1. Nd₂ThS₅ (Pnma, No. 62): r²SCAN effective electron mass in the b direction 0.56 m0, electron effective mass along [100] 0.64 m0, conduction-band effective mass along c 1.1 m0